Formula & Space group & Method & Remark & Result \\
\hline
Tl2TeI6 & P2_1/c & revPBE & it relaxed far from the starting structure & cell volume 997.0 Å³; number of atoms in the cell 18; volume per atom 55.39 Å³ \\
CuNCO & Cm & PET-MAD-S 1.6 (machine-learned potential) & - & unit cell volume (Z = 8) 425.2 Å³ \\
LiNbI2Br4 & P1 & HSEsol & - & unit cell volume 256.9 Å³; number of formula units Z 1 \\
PbGeNAs & P3m1 & PET-OMat-S (machine-learned potential) & - & volume of the conventional unit cell (Z = 1) 79.48 Å³ \\
CaMgS2 & Cmcm & DFT-r2SCAN & - & cell volume (16 atoms) 356.5 Å³ \\
Nb4Rh5As5 & I-4 & DFT-r2SCAN & - & cell volume V 516.6 Å³; number of atoms in the cell 28 \\
Ta4IrRhNi16 & P-1 & DFT-HSE06 & - & volume of the unit cell (Z = 1) 262.8 Å³; volume per atom 11.95 Å³ \\
WMo3S8 & Cmcm & rev-vdW-DF2 & - & volume of the unit cell 857.9 Å³; number of atoms in the cell 48 \\
monoclinic Ag3VO4 & - & BEEF-vdW & - & unit-cell volume 510.7 Å³; number of formula units Z 4; volume per atom 15.96 Å³ \\
TaN & P-62m & DFT (LDA) & - & unit cell volume (6 atoms) 66.09 Å³ \\
Ag2VO4 & Cmcm & DFT-r2SCAN & - & conventional cell volume (Z = 4) 381.6 Å³ \\
AuGaGeTeSe3 & P1 & MACE-MPA-0 (machine-learned potential) & - & unit cell volume 192.6 Å³; number of atoms in the cell 7 \\
ullmannite-type IrSbSe & P213 & DFT (LDA) & - & volume of the conventional unit cell 231.0 Å³; number of formula units Z 4 \\
Ge3SiO8 & P3_221 & DFT-r2SCAN & - & cell volume V 479.5 Å³; number of formula units Z 3; volume per atom 13.32 Å³ \\
HfMoCN & R3m & PET-MAD-S 1.6 (machine-learned potential) & - & volume of the unit cell (hexagonal axes, 12 atoms) 133.0 Å³; volume per atom 11.08 Å³ \\
L12 Pt3Ag & - & DFT-r2SCAN & - & cell volume (4 atoms) 62.51 Å³ \\
CrSn2O6 & P21/c & r2SCAN+U+rVV10 & - & unit cell volume (Z = 8) 799.9 Å³; volume per atom 11.11 Å³ \\
W2GeSiO8 & Imm2 & revTPSS & - & volume of the conventional unit cell 241.2 Å³; number of formula units Z 2 \\
Ta2GaSe2 & R-3m & rev-vdW-DF2 & - & volume of the conventional unit cell (hexagonal axes, Z = 3) 294.0 Å³ \\
NiMo & Pm-3m & mBEEF & - & unit-cell volume 25.88 Å³; number of formula units Z 1 \\
Sr3Li2Zn2As4 & P-3m1 & DFT-PBEsol & - & conventional cell volume (11 atoms) 248.4 Å³ \\
SnPtO4 & Cmmm & SevenNet-l3i5 (machine-learned potential) & - & volume of the conventional unit cell (Z = 2) 144.3 Å³ \\
Fe5Al3 & Cmmm & PET-OMat-S (machine-learned potential) & - & unit cell volume 185.9 Å³; number of formula units Z 2 \\
InCoS2 & P6_3/mmc & DFT (LDA) & - & unit-cell volume 143.1 Å³; number of atoms in the cell 8 \\